Calculated properties

crystal  symmetry  functional  theoretical density [g/cc]  formation energy ΔEcp relative to the most competing phases [meV/atom]
AsP  Cmc21  rev-vdW-DF2  4.14  55